Q: What does HSE12s give for ZrAgGe2 [P4/nmm, no. 129]?
A: The lowest zone-centre optic mode frequency (negative when imaginary) is 76.76 cm-1.

Q: What does DFT (r2SCAN) give for YScO3 [R32, no. 155]?
A: The lowest zone-centre optic mode frequency (negative when imaginary) is 166.6 cm-1, the mean κ_lat (T = 300 K) is 7.881 W/mK, the lattice thermal conductivity perpendicular to the c axis at 300 K is 8.262 W/mK, the κL,c(300 K) is 7.119 W/mK and the average lattice thermal conductivity of the isotopically pure crystal at 300 K is 7.882 W/mK.
In experiments on YScO3 (cubic sesquioxide, Ia-3), the thermal conductivity is 4.1 W/(m K) (single crystal, undoped).

Q: What does DFT (r2SCAN) give for Ca3AsIBr2 [P4/mmm, no. 123]?
A: The lowest zone-centre optic mode frequency (negative when imaginary) is 16.56 cm-1, the average high-frequency dielectric constant is 4.787 and the polarization-averaged long-wavelength refractive index is 2.188.

Task: estimate the AM05 result for La3ZrO [Pm-3m, no. 221].
Answer: lowest zone-centre optic mode frequency (negative when imaginary) 85.81 cm-1

Q: What does PET-OMat-S+D3(BJ) (machine-learned potential) give for Sc4N2O3 [C2/m, no. 12]?
A: The lowest zone-centre optic mode frequency (negative when imaginary) is 147.1 cm-1, the mean κ_lat (T = 300 K) is 9.462 W/mK and the average lattice thermal conductivity of the isotopically pure crystal at 300 K is 9.466 W/mK.

Q: What does DFT (r2SCAN) give for PbGe5 [P-4m2, no. 115] (remark: metallic, and in good metals electrons carry most of the heat; the lattice part leaves out scattering by electrons, so may be too high)?
A: The lowest zone-centre optic mode frequency (negative when imaginary) is 27.54 cm-1, the mean κ_lat (T = 300 K) is 11.27 W/mK, the lattice thermal conductivity perpendicular to the c axis at 300 K is 13.96 W/mK, the κL,c(300 K) is 5.895 W/mK and the average lattice thermal conductivity of the isotopically pure crystal at 300 K is 11.97 W/mK.

Q: What does MACE-MPA-0 (machine-learned potential) give for Zn7Se6Te [R3m, no. 160]?
A: The lowest zone-centre optic mode frequency (negative when imaginary) is 25.22 cm-1.

Q: What does hybrid DFT (HSE06) give for Ba2LaRuO6 [R-3, no. 148] (uniaxial strain ∥ [11-20]: +2%, transverse dimensions constant) (remark: not the ground state)?
A: The lowest zone-centre optic mode frequency (negative when imaginary) is 38.83 cm-1.

Task: estimate the DFT-PBEsol result for Pt3S [Cmcm, no. 63].
Answer: lowest zone-centre optic mode frequency (negative when imaginary) 32.59 cm-1

Task: estimate the PET-OMat-S (machine-learned potential) result for WNi4 [R-3m].
Answer: lowest zone-centre optic mode frequency (negative when imaginary) 70.96 cm-1

Task: estimate the DFT-PBEsol result for NaInO2 [P63/mmc].
Answer: lowest zone-centre optic mode frequency (negative when imaginary) 42.47 cm-1, average high-frequency dielectric constant 3.950 and polarization-averaged long-wavelength refractive index 1.988

Q: What does DFT (r2SCAN) give for Ti4NbCu3 [P4/mmm, no. 123] (remark: doubtful)?
A: The lowest zone-centre optic mode frequency (negative when imaginary) is 81.59 cm-1.

Task: estimate the DFT-PBEsol result for CsCaCO3F [P-6m2, no. 187].
Answer: lowest zone-centre optic mode frequency (negative when imaginary) -107.6 cm-1, average high-frequency dielectric constant 2.703, polarization-averaged long-wavelength refractive index 1.644 and birefringence n∥ − n⊥ relative to the optic axis -0.119

Task: estimate the r²SCAN+D3(BJ) result for ZrSn2S4Se2 [Cm, no. 8] (+1.5% isotropic strain within the (010) plane).
Answer: lowest zone-centre optic mode frequency (negative when imaginary) 40.79 cm-1

Q: What does hybrid DFT (HSE06) give for FeNi3Al4 [P4/mmm, no. 123] ((100) biaxial strain, ε∥ = +2.4%, ε⊥ = 0)?
A: The lowest zone-centre optic mode frequency (negative when imaginary) is 115.8 cm-1.

Task: estimate the HISS result for SrAg2Al3 [P6/mmm, no. 191] (same cell size and shape as SrPd2Al3).
Answer: lowest zone-centre optic mode frequency (negative when imaginary) 113.2 cm-1

Task: estimate the DFT (r2SCAN) result for Cs3K2AuSb2 [R-3m, no. 166] (-1.2% isotropic strain within the (0001) plane).
Answer: lowest zone-centre optic mode frequency (negative when imaginary) 37.27 cm-1, average high-frequency dielectric constant 6.271 and polarization-averaged long-wavelength refractive index 2.504

Task: estimate the DFT-PBEsol result for Sc2SeP [P63/mmc].
Answer: lowest zone-centre optic mode frequency (negative when imaginary) 106.5 cm-1, ρab (phonon-limited, 300 K) 14.47 μΩ-cm, phonon-limited resistivity along the c axis at 300 K 109.1 μΩ-cm, electron-phonon coupling constant λ 0.223 and electron mean free path at 300 K 8.537 nm

Task: estimate the DFT-PBEsol result for InGaAlBAs4 [I-4, no. 82] (same cell size and shape as InGaAlBP4).
Answer: lowest zone-centre optic mode frequency (negative when imaginary) 58.46 cm-1

Q: What does DFT-PBEsol give for LuPd2Ga2 [I4/mmm, no. 139]?
A: The lowest zone-centre optic mode frequency (negative when imaginary) is 80.50 cm-1.

Task: estimate the DFT-PBEsol result for NiAuBi3 [P21/m, no. 11].
Answer: lowest zone-centre optic mode frequency (negative when imaginary) 30.57 cm-1

Task: estimate the DFT (r2SCAN) result for LaRu2SiAs [I4mm] (at 6 GPa).
Answer: lowest zone-centre optic mode frequency (negative when imaginary) 128.0 cm-1

Q: What does DFT-PBEsol give for Cu2ZnGeTe4 [I-42m, no. 121] (-4.5% axial strain in the [110] direction)?
A: The lowest zone-centre optic mode frequency (negative when imaginary) is 49.65 cm-1.

Task: estimate the hybrid DFT (HSE06) result for SrRhO6I [P312, no. 149].
Answer: lowest zone-centre optic mode frequency (negative when imaginary) 125.3 cm-1